First-principles data

When YMg2S3 [P-3m1] is calculated with r2SCAN meta-GGA, the T_vis of a 10 nm film is 86 %, the width of the hyperbolic region is 1.05 eV and the absorptive part ε2 of the interband dielectric function averaged from 800 to 2500 nm is 0.17.

We ran r2SCAN meta-GGA on intermetallic V2CoPt2 [C2/m] and found that its principal component of the electric field gradient at the vanadium site is 0.68 ×10²¹ V/m², its EFG asymmetry parameter η at the V site is 0.90, its size of the V NMR quadrupolar coupling CQ is 0.857 MHz, its max. NQR freq. (V) is 0.168 MHz, its principal component of the electric field gradient at the cobalt site is 5.91 ×10²¹ V/m² and its EFG asymmetry parameter η at the Co site is 0.75.

When the strontium scandium aluminum sulfide Sr2ScAlS5 [Cmc2_1] (at 600 K) is calculated with r2SCAN meta-GGA, the phonon frequency at which cumulative κ_lat reaches 50% of the total is 51 cm-1 and the phonon frequency at which cumulative κ_lat reaches 90% of the total is 195 cm-1.

We ran r2SCAN meta-GGA on the cerium neptunium sulfide CeNpS4 [P4/mmm] and found that its number of electrons in occupied 5d states per Ce atom is 2.0, its number of electrons in occupied 4f states per Ce atom is 1.1, its occupied Ce 4f band center relative to the valence band maximum is -0.84 eV, its number of electrons in occupied 6d states per Np atom is 2.2, its number of electrons in occupied 5f states per Np atom is 4.0 and its occupied Np 5f band center relative to the valence band maximum is -0.54 eV.

Experiment gives MgTi2O5 (Cmcm) a bulk modulus of 165 GPa (karrooite, pseudobrookite type, ordered cations, isothermal, K' fixed at 4, high-pressure X-ray diffraction). When karrooite (MgTi2O5) [Cmcm] is calculated with DFT (PBEsol), the B0 is 172 GPa.

When KBrCl2 [P6_3/mmc] is calculated with DFT-LDA, the orientationally averaged electronic relative permittivity εr,∞ is 2.849, the direction-averaged n(0) is 1.688 and the ne − no is 0.620.

We ran DFT (PBEsol) on InGeTe2 [R-3m] (-1.5% biaxial strain in the (0001) plane) and found that its lowest zone-center optical phonon frequency (negative if imaginary) is 74.27 cm-1, its basal-plane ρe-ph at 300 K is 34.53 μΩ·cm, its phonon-limited resistivity along the c axis at 300 K is 33.69 μΩ·cm, its electron-phonon coupling strength λ is 0.765 and its electron MFP at 300 K is 4.878 nm.

We ran r2SCAN shifted to the HSE06 gap on Ra2YBiO6 [Fm-3m] and found that its photon energy hν at the 10 per micron onset of direct absorption is 4.33 eV, its direct absorption coefficient at 589 nm is 0.00 per μm and its ideal PCE at 0.5 μm absorber thickness (direct transitions only) is 0.1 %.

We ran r2SCAN meta-GGA on NiCeBC [P4/nmm] (remark: the magnetic order is undecided) and found that its magnetic moment per atom is 0.10 μB per atom.

We ran HSE06 hybrid DFT on fluorine interstitial at the NiGe(010)/Ge(001) interface (1.55×10¹⁴ per cm²) (remark: another sort of site lies lower; a lone dopant may differ; an idealized interface; the same calculation in r2SCAN failed its lab check) and found that its interface segregation energy E_seg with respect to bulk Ge is -0.92 eV, its ΔE_seg (NiGe bulk → interface) is -2.29 eV and its solute partitioning energy from germanium into NiGe is 1.37 eV.

When the tin telluride SnTe3 [P4/mmm] is calculated with r2SCAN meta-GGA, the mean atomic volume is 32.4 A^3/atom.

We ran r2SCAN with HSE06 band edges on Si_Ga in barium neodymium gallium oxide BaNdGaO4 [P2_12_12_1] and found that its N_unpaired (q = +1) is 0.00, its N_unpaired (q = 0) is 1 and its N_unpaired (q = -1) is 0.00.